Simulation summary

GdPdSn [P-62m, hexagonal] / MVS (remark: other calculations of this phase find no net moment) / net magnetic moment 7.25 μB/formula unit